When Ba2PtAgN in P4/mmm is calculated with r2SCAN+rVV10, the reflectance (450 nm) is 43 %, the reflectance (550 nm) is 34 %, the reflectance (633 nm) is 39 % and the reflectance (650 nm) is 40 %.
When triclinic NbV$_{2}$Mo$_{6}$ in P$\bar{1}$, #2 is calculated with r2SCAN, the reflectance (450 nm) is 57 %, the reflectance (550 nm) is 60 %, the reflectance (633 nm) is 61 % and the reflectance (650 nm) is 62 %.
We ran r2SCAN on C40 vanadium disilicide in P6$_{4}$22, #181 and found that its reflectance (450 nm) is 44 %, its reflectance (550 nm) is 50 %, its reflectance (633 nm) is 51 % and its reflectance (650 nm) is 52 %.
We ran r2SCAN on tetragonal RhIr$_{2}$Pt in P4mm, #99 and found that its reflectance (450 nm) is 76 %, its reflectance (550 nm) is 78 %, its reflectance (633 nm) is 78 % and its reflectance (650 nm) is 79 %.